Simulation summary

When ZrTaAlC (P63mc, no. 186) is calculated with DFT (PBE), the unit cell volume (Z = 2) is 125.9 Å³. When RbAg4As2 (P63/mmc) is calculated with r2SCAN+rVV10, the unit cell volume is 318.5 Å³ and the number of atoms in the cell is 14. When Mg2LaPd2 (I4/mmm, no. 139) is calculated with HSE06 hybrid DFT, the unit cell volume (Z = 2) is 216.6 Å³. When Ni3Au2AgBi2 (Amm2, no. 38) is calculated with r2SCAN meta-GGA, the unit cell volume is 287.8 Å³, the number of formula units Z is 2 and the volume per atom is 17.98 Å³. When CsCN (R3m, no. 160) is calculated with r2SCAN+rVV10, the unit cell volume (hexagonal axes, Z = 3) is 218.9 Å³ and the volume per atom is 24.32 Å³. When B2 TaRu (Pm-3m) is calculated with MS2, the unit cell volume is 30.99 Å³ and the number of atoms in the cell is 2. When Mn3Rh4Bi (Im-3m, no. 229) is calculated with r2SCAN+rVV10, the unit cell volume is 241.6 Å³ and the number of formula units Z is 2. When RbO3Cl (P21/m, no. 11) is calculated with vdW-DF-C09 (remark: doubtful: it relaxed to a cell whose proportions differ from the given one's by over 8%), the unit cell volume is 173.7 Å³ and the number of atoms in the cell is 10. When ordered W0.5Mo0.5 (Ama2, no. 40) is calculated with MACE-MPA-0 (machine-learned potential), the unit cell volume is 256.6 Å³ and the number of atoms in the cell is 16. When Li4Tb3TmSe8 (R-3m, no. 166) is calculated with r2SCAN meta-GGA, the unit cell volume (hexagonal axes, 48 atoms) is 1109 Å³. When BAs (P63/mmc, no. 194) is calculated with DFT-LDA, the unit cell volume is 70.55 Å³, the number of atoms in the cell is 4 and the volume per atom is 17.64 Å³. When Cs4PtCN2 (C2/m, no. 12) is calculated with r2SCAN meta-GGA, the unit cell volume (16 atoms) is 557.1 Å³. We ran DFT (PBEsol) on CaNiCl4 (I4/mcm) and found that its unit cell volume is 512.2 Å³ and its number of formula units Z is 4. When CaZn2Bi2 (P-3m1, no. 164) is calculated with PET-OMat-S (machine-learned potential), the unit cell volume (5 atoms) is 142.6 Å³ and the volume per atom is 28.52 Å³. When Cd3Be2Se4Te (R3m, no. 160) is calculated with HSE06 hybrid DFT, the unit cell volume (hexagonal axes) is 755.4 Å³ and the number of formula units Z is 3. We ran r2SCAN meta-GGA on Mn3Ge2 (R-3m, no. 166) and found that its unit cell volume (hexagonal axes, Z = 6) is 453.6 Å³. When V2Ni3 (Cmcm, no. 63) is calculated with HSE03 (remark: doubtful), the unit cell volume (Z = 4) is 233.1 Å³. We ran vdW-DF3-opt2 on K2SrOsO6 (Fm-3m, no. 225) and found that its unit cell volume (Z = 4) is 624.5 Å³. When ordered In0.5Ga0.5Y2Sb3 (Cm, no. 8) is calculated with MACE-MPA-0 (machine-learned potential), the unit cell volume (24 atoms) is 853.7 Å³ and the volume per atom is 35.57 Å³. When BaSrPb (P4/nmm, no. 129) is calculated with SCAN, the unit cell volume is 260.8 Å³ and the number of atoms in the cell is 6. When W3S8O (Cmmm, no. 65) is calculated with HSE12s+SOC, the unit cell volume (24 atoms) is 618.6 Å³ and the volume per atom is 25.77 Å³. We ran r2SCAN meta-GGA on Zr6PdAs2 (P-62m, no. 189) and found that its unit cell volume is 181.3 Å³, its number of formula units Z is 1 and its volume per atom is 20.15 Å³. When Mg2Zn2SeTe3 (P-4m2) is calculated with DFT-LDA, the unit cell volume is 227.9 Å³ and the number of atoms in the cell is 8. We ran r2SCAN+rVV10 on ordered Sr0.5Ca0.5Sb2 (P-1, no. 2) and found that its unit cell volume (12 atoms) is 364.4 Å³. When YPdMn (Pmma) is calculated with PET-OMat-S (machine-learned potential) (remark: not the ground state; doubtful: it relaxed to a cell whose proportions differ from the given one's by over 8%), the unit cell volume (Z = 2) is 121.1 Å³ and the volume per atom is 20.18 Å³. We ran MACE-MPA-0 (machine-learned potential) on GdFe4Al8 (I4/mmm, no. 139) and found that its unit cell volume is 381.6 Å³ and its number of atoms in the cell is 26. We ran r2SCAN+rVV10 on LaSbAs (P4/nmm, no. 129) and found that its unit cell volume is 164.3 Å³ and its number of atoms in the cell is 6. When AlTiN2 (R-3m, no. 166) is calculated with r2SCAN meta-GGA, the unit cell volume (hexagonal axes, Z = 3) is 107.0 Å³ and the volume per atom is 8.920 Å³. When Ca3SiO5 (P-43m, no. 215) is calculated with DFT-LDA, the unit cell volume is 116.8 Å³ and the number of formula units Z is 1. When Ru2TiAl (Pmma) is calculated with OFR2, the unit cell volume is 109.8 Å³ and the number of formula units Z is 2. When In6GaP7 (R3m, no. 160) is calculated with r2SCAN50, the unit cell volume (hexagonal axes, Z = 3) is 1017 Å³. We ran PET-MAD-S 1.6 (machine-learned potential) on ScGeGaTe4 (I-4m2, no. 119) and found that its unit cell volume is 395.9 Å³ and its number of formula units Z is 2.